{"formula": "hexagonal VWN2", "sg": "P-6m2", "xc": "PET-OMAD-S (machine-learned potential)", "S(298.15 K) [J/(mol K)]": 63.92}
{"formula": "cubic Rh7Ca4P6", "sg": "Im-3m", "xc": "a learned potential, quasi-harmonic to first order, at constant pressure, on a structure that the potential relaxed and DFT didn't", "heat capacity at constant pressure at 300 K by a learned potential [J/(mol K)]": 389}
{"formula": "orthorhombic AlMgCsF6", "sg": "Imma", "case": "temperature: 300", "xc": "PET-MAD, anharmonic (SCPH), at 300 K, on a structure that the potential relaxed and DFT didn't", "equilibrium volume at room temperature (SCPH, MLIP) [Å³ per atom]": 14.38, "SCPH vibrational entropy S_vib at room temperature (MLIP) [J/(mol K)]": 210.6}
{"formula": "hexagonal Ti5Si3C", "sg": "P63/mcm", "xc": "a learned potential, quasi-harmonic to first order, at constant pressure, on a structure that the potential relaxed and DFT didn't", "heat capacity at constant pressure at 300 K by a learned potential [J/(mol K)]": 189.0}
{"formula": "wurtzite ZnTe", "sg": "P63mc", "xc": "PET-OMAD-S (machine-learned potential)", "S(298.15 K) [J/(mol K)]": 82.30, "experimental value": "ZnTe (zincblende, F-43m): standard entropy 77.8 J/(mol K) (298 K)"}
{"formula": "HfHgZn", "sg": "P63/mmc", "xc": "PBEsol, harmonic, at constant volume", "harmonic C_v(298 K) from PBEsol [J/(mol K)]": 72.6}
{"formula": "orthorhombic Re4LaGe2", "sg": "Cmmm", "case": "element: Ge", "xc": "a learned potential, harmonic, on a structure that the potential relaxed and DFT didn't", "upper-to-lower edge frequency ratio of the lowest phonon band gap (machine-learning potential, 1 if no gap)": 1, "E_ZP (ML potential) [meV/atom]": 30.0, "vibrational entropy at 298 K from a machine-learning potential [J/(mol K)]": 235.2, "average vibrational frequency of Ge from a machine-learning potential [cm^-1]": 200, "1D u_rms (Ge, 298 K, ML potential) [Å]": 0.062}
{"formula": "cubic NiW3", "sg": "Pm-3m", "xc": "PBEsol", "lowest zone-center optical phonon frequency (negative if imaginary) [cm^-1]": 152.6, "average linear thermal expansion coefficient at room temperature [ppm/°C]": 6.637, "heat-capacity-weighted average of the mode Grüneisen parameters at room temperature": 2.093, "heat capacity C_p at room temperature [J/(mol K)]": 98.40, "S(298.15 K) [J/(mol K)]": 143.20}